DFT results

Ag1 Al1 Ge1 Te4 [I-4], at 600 K
functional: r2SCAN+rVV10
lattice heat conductivity: 1.2 W m-1 K-1
monoisotopic lattice thermal conductivity: 1.2 W m-1 K-1
κ_ph with boundary scattering for 100 nm grains: 0.85 W m-1 K-1
lattice contribution to the thermal diffusivity: 0.88 mm²/s
volumetric specific heat at constant volume: 1.32 MJ/(m³ K)
C_v-weighted anharmonic phonon linewidth as % of frequency: 3.8

La2 Pd6 Si1 [R-3m]
functional: r2SCAN
NN Pd–Si separation: 2.43 Å
NN La–Pd separation: 2.96 Å

Br1 H2 Tb1 [R-3m], mobile electrons
functional: HSE06
S at carrier concentration 1e+18 cm⁻³ and T = 300 K: -620 uV/K
S at carrier concentration 1e+19 cm⁻³ and T = 300 K: -423 uV/K
S at carrier concentration 1e+20 cm⁻³ and T = 300 K: -237 uV/K
S at carrier concentration 1e+21 cm⁻³ and T = 300 K: -102 uV/K

F2 Mn1 Sb1 [R-3m]
functional: r2SCAN+U+rVV10
total magnetic moment per atom: 1.2 μB/atom

β-silicon nitride, Ti–P complex (Ti_Si–P_Si)
functional: HSE06
remark: some electrons of P_Si–Ti_Si(-3) may be the host's own
(3-/2-) thermodynamic transition level above the valence band edge: 5.49 eV
(3-/2-) thermodynamic transition level below the conduction band edge: 0.29 eV

La2O2Te [I4/mmm]
functional: r2SCAN
strongest IR peak position: 293 cm^-1
band strength A of the most intense IR absorption: 2848 km/mol
total infrared intensity: 4493 km/mol
ω_LO,max: 522 cm^-1

Ba4Bi3O10 [I4/mmm], (105) surface, ending in half a plane of Ba2O over O
functional: r2SCAN
E_surf: 0.7 J/m²

Co1 Ni3 Sc6 Zn2 [I4mm], +0.8% biaxial strain in the (001) plane
functional: r2SCAN
frequency of the lowest Γ-point optical mode (negative values denote imaginary frequencies): 79.92 cm^-1

Al2 In1 N3 [Cmc21]
functional: r2SCAN
phonon free energy at 50 K: 86 meV atom⁻¹
phonon free energy at 100 K: 85 meV atom⁻¹
phonon free energy at 200 K: 80 meV atom⁻¹
phonon free energy at 298 K: 68 meV atom⁻¹
phonon free energy at 600 K: 2 meV atom⁻¹
phonon free energy at 1000 K: -139 meV atom⁻¹

rock-salt lanthanum monosulfide [Fm-3m]
functional: AM05
aggregate shear modulus: 41.9 GPa
polycrystalline Young's modulus E: 108 GPa
isotropic Poisson ratio ν: 0.293
C11: 213 GPa
C12: 24.9 GPa
C13: 24.9 GPa

rhombohedral Y2C(0001)/α-Li2O(111)
functional: r2SCAN+rVV10
shortest nearest-neighbour distance across the interface: 3.67 Å
dipole potential step across the interface: 1.14 eV

Br4 Cs1 Cu2 Li1 [I222]
functional: PET-OMAD-S (machine-learned potential)
heat of formation: -1.0 eV atom⁻¹

Hf1 Mg1 N2 [I41/amd], O-on-N substitution
functional: HSE06
(0/1+) thermodynamic transition level above the valence band edge: 1.78 eV
(0/1+) thermodynamic transition level below the conduction band edge: 0.00 eV

LaMgRh2 [P4/mmm]
functional: r2SCAN
heat of formation: -0.6 eV atom⁻¹

Al2 Mg3 O8 Si1 [Cm], +0.5% biaxial strain in the (010) plane
functional: r2SCAN
average volume per atom: 10 Å3/atom

InVO4 (indium vanadate) [P2/c], on the lattice of InTaO4
functional: HSE06
computed band gap: 2.9 eV

Ag4 Al3 Mg1 [C2/m]
functional: r2SCAN
Ag 4d partial density of states at the Fermi level per eV per Ag atom: 0.033
Al 3p partial density of states at the Fermi level per eV per Al atom: 0.24

Na6PbI8 [Fm-3m]
functional: r2SCAN+rVV10 shifted to the HSE06 gap
energy at which direct absorption first reaches 10 per micrometre: 4.27 eV
direct optical absorption coefficient α at λ = 589 nm: 0.00 per μm
theoretical maximum power conversion efficiency of a 0.5 μm thick solar cell from direct absorption: 0.0 %

In2 Mg1 Zr1 [Cmmm]
functional: r2SCAN
plasma frequency: 4.86 eV
√⟨v_F²⟩: 7.39 ×10⁵ m/s
ρ·λ: 16.5 ×10⁻¹⁶ Ω m²
plasma frequency along the direction where it is lowest: 3.90 eV
largest principal value of ω_p: 5.35 eV
ρ_0λ along the best axis: 12.8 ×10⁻¹⁶ Ω m²

Li1 Rh1 S2 [P-3m1], at 300 K
functional: r2SCAN
median mean free path (MFP) of heat-conducting phonons: 27 nm
median group speed of heat-conducting phonon modes: 3.7 km/s
median relaxation time τ of the heat carriers: 6.5 ps

Mo2CuAl5 [P4/mmm]
functional: r2SCAN
interband part of Im ε(ω) at a photon energy of 3 eV: 23
interband part of Im ε(ω) at a photon energy of 5 eV: 15

Ir1 Sb1 Th1 [Pnma]
functional: r2SCAN
B_0: 136 GPa

Mo1 O6 V2 [P42/mnm]
functional: r2SCAN+U
L* value: 47
a*: -3
colour coordinate b*: -11
C* value in CIELAB color space: 11

Ge7Si25 [P1], electrons
functional: HSE06 + SOC
S at carrier concentration 1e+18 cm⁻³ and T = 900 K: -602 uV/K
S at carrier concentration 1e+19 cm⁻³ and T = 900 K: -449 uV/K
S at carrier concentration 1e+20 cm⁻³ and T = 900 K: -256 uV/K
S at carrier concentration 1e+21 cm⁻³ and T = 900 K: -94 uV/K